Calculated properties

Ti₃PdO(001) surface (No. 140) by r2SCAN => meta-GGA (r2SCAN) adsorption energy for *H -1.199 eV